With PET-MAD-S 1.6 (machine-learned potential), we obtain for tetragonal ordered AlAs0.8Sb0.2 (#82) an elastic constant C44 of 48.51 GPa, a Poisson's ratio (Hill average) of 0.252, a Vickers hardness (empirical estimate) of 5.624 GPa, a longitudinal speed of sound in a polycrystal of 5.421 km/s, a transverse speed of sound in a polycrystal of 3.120 km/s and an elastic Debye temperature of 356.9 K. Calculations on Ru2Co3Cu5 (P-6m2) with PET-OMat-S (machine-learned potential) yield an elastic constant C44 of 62.48 GPa and a Poisson's ratio (Hill average) of 0.297. Experimentally, TiNiO3 (R-3) has an ordered moment of 2.3 μB (for Ni, neutron diffraction). With r²SCAN, we obtain for TiNiO3 (R3c) (remark: not the ground state) an elastic constant C44 of 78.59 GPa, a largest spin moment on one atom of 1.636 μB, a Poisson's ratio (Hill average) of 0.317, a longitudinal speed of sound in a polycrystal of 7.867 km/s, a transverse speed of sound in a polycrystal of 4.074 km/s and an elastic Debye temperature of 629.9 K. Calculations on rhombohedral K2H6SiO6 (#148) with MACE-MPA-0 (machine-learned potential) yield an elastic constant C44 of 16.28 GPa, a Poisson's ratio (Hill average) of 0.362, a longitudinal speed of sound in a polycrystal of 4.571 km/s, a transverse speed of sound in a polycrystal of 2.124 km/s and an elastic Debye temperature of 328.4 K. With MACE-MPA-0 (machine-learned potential), we obtain for tetragonal HfSiS4 (#141) an elastic constant C44 of 40.58 GPa, a Poisson's ratio (Hill average) of 0.333, a longitudinal speed of sound in a polycrystal of 5.243 km/s, a transverse speed of sound in a polycrystal of 2.621 km/s and an elastic Debye temperature of 316.6 K. Calculations on Pb5MgSeTe5 (P3m1) with PET-OMAD-S (machine-learned potential) yield an elastic constant C44 of 35.26 GPa, a Poisson's ratio (Hill average) of 0.292, a longitudinal speed of sound in a polycrystal of 2.942 km/s, a transverse speed of sound in a polycrystal of 1.595 km/s and an elastic Debye temperature of 168.3 K. Calculations on tetragonal LaPdMnGe2 (lanthanum palladium manganese germanide) (#119) with SevenNet-l3i5 (machine-learned potential) yield an elastic constant C44 of 35.44 GPa, a Poisson's ratio (Hill average) of 0.341, a longitudinal speed of sound in a polycrystal of 3.949 km/s, a transverse speed of sound in a polycrystal of 1.940 km/s and an elastic Debye temperature of 241.7 K. Calculations on tetragonal intermetallic SrAgPt2Sn (#119) with PET-MAD-S 1.6 (machine-learned potential) yield an elastic constant C44 of 25.41 GPa, a Poisson's ratio (Hill average) of 0.387, a longitudinal speed of sound in a polycrystal of 3.402 km/s, a transverse speed of sound in a polycrystal of 1.463 km/s and an elastic Debye temperature of 174.9 K. Calculations on hexagonal intermetallic Zr3Ga (#194) with PET-OMat-S (machine-learned potential) yield an elastic constant C44 of 56.46 GPa, a Poisson's ratio (Hill average) of 0.297, a longitudinal speed of sound in a polycrystal of 4.826 km/s, a transverse speed of sound in a polycrystal of 2.594 km/s and an elastic Debye temperature of 313.6 K. With PET-OMat-S (machine-learned potential), we obtain for PdCoPt2 (P4/mmm) an elastic constant C44 of 91.86 GPa, a Poisson's ratio (Hill average) of 0.332, a longitudinal speed of sound in a polycrystal of 4.309 km/s, a transverse speed of sound in a polycrystal of 2.160 km/s and an elastic Debye temperature of 295.6 K. Calculations on rhombohedral Cd7S2Te5 (#160) with Stillinger-Weber (force field) yield an elastic constant C44 of 21.69 GPa, a Poisson's ratio (Hill average) of 0.286, a longitudinal speed of sound in a polycrystal of 3.723 km/s, a transverse speed of sound in a polycrystal of 2.039 km/s and an elastic Debye temperature of 215.1 K. With SevenNet-0 (machine-learned potential), we obtain for rhombohedral ordered Zn0.75Hg0.25S0.5Se0.5 (#160) an elastic constant C44 of 17.91 GPa, a Poisson's ratio (Hill average) of 0.337, a longitudinal speed of sound in a polycrystal of 3.919 km/s, a transverse speed of sound in a polycrystal of 1.942 km/s and an elastic Debye temperature of 226.4 K. Calculations on trigonal CaMg2P2 (calcium magnesium phosphide) (#164) with MACE-MPA-0 (machine-learned potential) yield an elastic constant C44 of 44.92 GPa, a Poisson's ratio (Hill average) of 0.236, a longitudinal speed of sound in a polycrystal of 7.149 km/s, a transverse speed of sound in a polycrystal of 4.203 km/s and an elastic Debye temperature of 498.6 K. With PET-OMAD-S (machine-learned potential), we obtain for trigonal ordered Ga2.5Al0.5As2Bi (#156) an elastic constant C44 of 18.33 GPa, a Poisson's ratio (Hill average) of 0.315, a longitudinal speed of sound in a polycrystal of 3.758 km/s, a transverse speed of sound in a polycrystal of 1.952 km/s and an elastic Debye temperature of 221.0 K. Calculations on hexagonal intermetallic LiSr2CuBi2 (#187) with PET-MAD-S 1.6 (machine-learned potential) yield an elastic constant C44 of 24.90 GPa, a Poisson's ratio (Hill average) of 0.203, a longitudinal speed of sound in a polycrystal of 3.311 km/s, a transverse speed of sound in a polycrystal of 2.021 km/s and an elastic Debye temperature of 217.1 K. Calculations on GaAl2B2As5 (R3m) with PET-MAD-S 1.6 (machine-learned potential) yield an elastic constant C44 of 51.25 GPa, a Poisson's ratio (Hill average) of 0.226, a Vickers hardness (empirical estimate) of 8.653 GPa, a longitudinal speed of sound in a polycrystal of 5.983 km/s, a transverse speed of sound in a polycrystal of 3.559 km/s and an elastic Debye temperature of 439.0 K. Calculations on rhombohedral intermetallic Rh2RuAl4 (#160) with MACE-MPA-0 (machine-learned potential) yield an elastic constant C44 of 47.23 GPa, a Poisson's ratio (Hill average) of 0.299, a longitudinal speed of sound in a polycrystal of 5.680 km/s, a transverse speed of sound in a polycrystal of 3.043 km/s and an elastic Debye temperature of 412.8 K. Calculations on trigonal ordered BeHg0.5Zn0.5Se2 (#156) with PET-OMat-S+D3(BJ) (machine-learned potential) yield an elastic constant C44 of 15.79 GPa, a Poisson's ratio (Hill average) of 0.331, a longitudinal speed of sound in a polycrystal of 4.009 km/s, a transverse speed of sound in a polycrystal of 2.017 km/s and an elastic Debye temperature of 243.9 K. With SevenNet-0 (machine-learned potential), we obtain for Y2ScRu9 (R-3m) an elastic constant C44 of 18.50 GPa, a Poisson's ratio (Hill average) of 0.435, a longitudinal speed of sound in a polycrystal of 5.149 km/s, a transverse speed of sound in a polycrystal of 1.742 km/s and an elastic Debye temperature of 229.3 K. With Stillinger-Weber (force field), we obtain for rhombohedral ordered Cd0.8Zn0.2S0.6Te0.4 (#160) an elastic constant C44 of 25.94 GPa, a Poisson's ratio (Hill average) of 0.299, a longitudinal speed of sound in a polycrystal of 4.285 km/s, a transverse speed of sound in a polycrystal of 2.295 km/s and an elastic Debye temperature of 254.9 K. With EAM (force field), we obtain for Ni3Au4 (I4/mmm) an elastic constant C44 of 62.76 GPa, a Poisson's ratio (Hill average) of 0.400, a longitudinal speed of sound in a polycrystal of 3.462 km/s, a transverse speed of sound in a polycrystal of 1.415 km/s and an elastic Debye temperature of 195.6 K. Calculations on rhombohedral ordered Ga0.25Al0.75P0.25Sb0.75 (#160) with PET-OMAD-S (machine-learned potential) yield an elastic constant C44 of 24.91 GPa, a Poisson's ratio (Hill average) of 0.282, a Vickers hardness (empirical estimate) of 4.199 GPa, a longitudinal speed of sound in a polycrystal of 4.646 km/s, a transverse speed of sound in a polycrystal of 2.562 km/s and an elastic Debye temperature of 284.0 K. Calculations on rhombohedral Cd3Zn4Te7 (cadmium zinc telluride) (#160) with Stillinger-Weber (force field) yield an elastic constant C44 of 16.87 GPa, a Poisson's ratio (Hill average) of 0.316, a longitudinal speed of sound in a polycrystal of 3.641 km/s, a transverse speed of sound in a polycrystal of 1.888 km/s and an elastic Debye temperature of 201.1 K. With PET-OMat-S (machine-learned potential), we obtain for trigonal Cd5MgSe2Te4 (#156) an elastic constant C44 of 11.65 GPa, a Poisson's ratio (Hill average) of 0.340, a longitudinal speed of sound in a polycrystal of 3.262 km/s, a transverse speed of sound in a polycrystal of 1.608 km/s and an elastic Debye temperature of 166.2 K.